[BEEF-vdW] CdTl₄P₄Se [R3m], [11̄00] axis strained uniaxially by +3.6%: energy relative to the unstrained cell = 6.268 meV/atom, uniaxial stress, positive in tension = 1.932 GPa
[DFT (r2SCAN)] In₂Ga₂GeO₈ [C2/m], -3% biaxial (001) strain at constant perpendicular cell length: energy relative to the unstrained cell = 28.78 meV/atom, mean in-plane stress, positive in tension = -11.80 GPa
[r2SCAN+D3(BJ)] selenious anhydride (SeO₂) [Pmc2₁], [010] axis strained uniaxially by +2%: energy relative to the unstrained cell = 0.571 meV/atom, uniaxial stress, positive in tension = 0.642 GPa
[Stillinger-Weber (force field)] Cd₃ZnS₃Te [Pm], (010) in-plane biaxial strain of +1%: energy relative to the unstrained cell = 1.984 meV/atom, mean in-plane stress, positive in tension = 1.224 GPa
[DFT (r2SCAN)] platinous sulfide (PtS) [P4₂/mmc], (110) in-plane biaxial strain of -1.6%: energy relative to the unstrained cell = 4.561 meV/atom, mean in-plane stress, positive in tension = -2.433 GPa
[DFT-PBEsol] HfOSe [P4/nmm], (110) in-plane biaxial strain of -2.25%: energy relative to the unstrained cell = 15.97 meV/atom, mean in-plane stress, positive in tension = -8.197 GPa
[DFT-PBEsol] Rh4CuAl5 [P4/mmm], +2.4% biaxial strain in the (001) plane: energy relative to the unstrained cell = 14.31 meV/atom, mean in-plane stress, positive in tension = 6.987 GPa
[PET-OMat-S (machine-learned potential)] BiSeO [I4/mmm], [001] axis strained uniaxially by -1%: energy relative to the unstrained cell = 0.534 meV/atom, uniaxial stress, positive in tension = -0.825 GPa